Calculated properties

- AlAsGa2Se3 (space group Cm): HSE06 hybrid DFT calculated bandgap 1.38 eV